At the PET-MAD-S 1.6 (machine-learned potential) level, Ruddlesden-Popper Ba2ZrO4 (I4/mmm) shows a conventional cell volume (14 atoms) of 236.7 Å³.
According to DFT (PBEsol), BiSbS<sub>3</sub> (No. 71) has a cell volume V of 474.3 Å³ and a number of formula units Z of 4.